r2SCAN+rVV10 run on MoBiS in C2/m, no. 12 finished: elastic constant (C44) = 48.6 GPa, elastic constant (C55) = 34.4 GPa, elastic constant (C66) = 20.9 GPa, elastic constant (C15) = -15.7 GPa, elastic constant (C25) = -2.0 GPa, elastic constant (C35) = -29.4 GPa
HSE run on C15H18O3S in P21 finished: calculated least direct gap = 4.88 eV, calculated band gap with spin-orbit coupling = 4.81 eV